Computed values

formula; space group; system; theory; remark; result
Cs2Te5; C2/m; -; HSE06; -; volume 43.9 Å^3/atom
K2HgO2; I4/mmm; p-type carriers; r²SCAN+SOC; -; "Seebeck coefficient α for a doping density of 1e+18/cm³ at 300 K 670 μV K⁻¹; Seebeck coefficient α for a doping density of 1e+19/cm³ at 300 K 472 μV K⁻¹; Seebeck coefficient α for a doping density of 1e+20/cm³ at 300 K 277 μV K⁻¹; Seebeck coefficient α for a doping density of 1e+21/cm³ at 300 K 109 μV K⁻¹"
Ba3MnNpS6; R-3c; -; r²SCAN+rVV10; -; volume 25.8 Å^3/atom
Ba3Mn2IrO9; R-3m; -; r²SCAN+U shifted to the HSE06 gap; -; "theoretical absorption edge offset above Eg 0.17 eV; direct-transition absorption onset at α = 10 × 10⁴ cm⁻¹ 2.17 eV; direct-transition absorption coefficient α(589 nm) 2.1 per μm; theoretical maximum power conversion efficiency of a 0.5 μm thick solar cell from direct absorption 24.4 %"
SrNi2Ir; R3m; -; r²SCAN; -; "mean Bader charge on strontium atoms 1.39 e; mean Bader charge on nickel atoms -0.19 e; mean Bader charge on iridium atoms -1.01 e"
AgMoO2(PO4); P2_1/c; Sr at the Ag position, Wyck. 4e, frac. coords 0.08 0.21 0.13, defect's lowest-energy growth limit; r²SCAN with HSE06 band edges; further charges may be stable; "energy of formation for net charge +1 with the electron chemical potential at the VBM -1.79 eV; energy of formation for net charge 0 with the electron chemical potential at the VBM 0.64 eV"
MgSn2ZnSe4; P-42m; -; HSEsol; -; volume 29.9 Å^3/atom
KZn2NpCl8; R-3; -; r²SCAN+U; -; "minimum Zn–Cl interatomic distance 2.18 Å; minimum Np–Cl interatomic distance 2.77 Å; minimum K–Cl interatomic distance 3.69 Å"
Hf2ZrNiPd3As4; Pm; n-type carriers; HSE06+SOC; -; "Seebeck coefficient α for a doping density of 1e+18/cm³ at 900 K -4 μV K⁻¹; Seebeck coefficient α for a doping density of 1e+19/cm³ at 900 K -5 μV K⁻¹; Seebeck coefficient α for a doping density of 1e+20/cm³ at 900 K -10 μV K⁻¹; Seebeck coefficient α for a doping density of 1e+21/cm³ at 900 K -39 μV K⁻¹"
Rh2Ir3; I4/mmm; -; r²SCAN; -; "density of states at the Fermi level with spin-orbit coupling 1.11 per eV per atom; SOC-corrected cohesive energy 5.96 eV per atom"
HfZr3C4; Pm-3m; -; r²SCAN; -; "rigidity modulus 177 GPa; E 425 GPa; Poisson's ratio σ 0.20; volumetric mass density 8.03 g/cm³; modulus of hydrostatic compression 234 GPa; elastic anisotropy index Aᵁ 0.01"
ZnGaAlTe4; I-4; -; r²SCAN+SOC; -; thermoelectric power of the undoped crystal at 900 K -48 μV K⁻¹